Task: estimate the DFT (r2SCAN) result for the ZrMn₄Al₈(110) surface [I4/mmm] (top layer a half layer of Mn, then 2 Al).
Answer: outer atoms move out from slab middle (Mn) 0.05 Å

Task: estimate the DFT (r2SCAN) result for YRh₂PtB [P4/mmm] (remark: metallic, and in good metals electrons carry most of the heat).
Answer: bulk over shear modulus 2.46, longitudinal sound speed 5.23 km/s, transverse sound speed 2.68 km/s, mean sound speed 3.01 km/s, Debye temperature 364 K and minimum lattice thermal conductivity 0.97 W/(m K)